Crystal & Space group & System & Functional & Result \\
\hline
ZnGaAlTe$_{4}$ (001) & I$\bar{4}$, no. 82 & top layer half a plane of Ga, then 2 Te & r2SCAN+rVV10 & γ$_{avg}$ 0.63 J/m²; unoccupied surface-state depth (E$_{c}$ − E$_{ss}$) 0.42 eV; average of the principal surface stresses (mean of both faces, tension positive) 0.9 N/m \\
Cd$_{2}$Ge$_{2}$AsP$_{3}$ (100) & C2, no. 5 & top layer half a plane of AsP, then CdGe & r²SCAN & γ$_{avg}$ 0.76 J/m²; average of the principal surface stresses (mean of both faces, tension positive) 1.3 N/m \\
MnAl$_{2}$Se$_{2}$S$_{2}$ (010) & C2, no. 5 & top layer half a plane of Al, then 2 Se and, on the other side, top layer half a plane of Al, then 2 S & r²SCAN & γ$_{avg}$ 0.81 J/m²; occupied surface-state energy relative to the VBM 1.79 eV; average of the principal surface stresses (mean of both faces, tension positive) -0.3 N/m \\
Bi$_{3}$SbTe$_{6}$ (001) & P2$_{1}$/m, no. 11 & top layer Te, then Bi and Te & r2SCAN+rVV10 & γ$_{avg}$ 0.26 J/m²; average of the principal surface stresses (mean of both faces, tension positive) 0.3 N/m \\